Calculated properties

When LiTlIBr in No. 186 is calculated with r2SCAN+rVV10, the cell volume V (8 atoms) is 277.0 Å³.
We ran r2SCAN+rVV10 on SnTe₂ in No. 140 and found that its cell volume V (Z = 4) is 377.2 Å³.